DFT results

tetragonal Cu₄Co₄Pt₂MnNi (space group I4/mmm, #139) / r2SCAN / unit-cell volume (Z = 2) 294.5 Å³ / volume per atom 12.27 Å³
RbSn3As3 (space group Pnma) / r²SCAN+rVV10 / cell volume (Z = 4) 840.6 Å³
trigonal Ba₃SrZn₃F₁₄ (space group P31m, #157) / SevenNet-l3i5 (machine-learned potential) / conventional cell volume (21 atoms) 329.6 Å³
Ba2Pt (space group Fm-3m) / r2SCAN / unit cell volume (Z = 4) 449.5 Å³